Simulation summary

| Formula | Space group | System | Functional | E_ads(F) from r2SCAN [eV] |
|---|---|---|---|---|
| ZrCu3Si2 | C2/m | (20-1) surface | r²SCAN | -1.18 |